First-principles data

Se [C2221], +0.5% uniaxial strain along [100] by CAM-B3LYP => calculated band gap E$_g$ 4.36 eV [experiment: unstrained Se (hexagonal, P3121): band gap 1.77 eV]
Zn$_3$TeS$_2$ [#9], zinc vacancy defect, site 4a at 0.04 0.24 0.5, in the growth that favours it most by r²SCAN with HSE06 band edges => formation energy with the Fermi level at midgap 1.07 eV
ZrNbGa [#139] by r²SCAN+rVV10 => atomic volume 18.7 A^3/atom
InAsTe$_3$ [#160] by DFT (r2SCAN) => optical dielectric constant calculated with r2SCAN 27.45